PtY2LuC [C2/m] was studied in DFT (r2SCAN), where its unit cell volume equals 423.0 Å³ and its number of formula units Z equals 4.